Computed values

[r2SCAN+D4] triclinic C5H2NBrCl4 (P1, no. 1), no spin: ΔEf = -0.04 eV per atom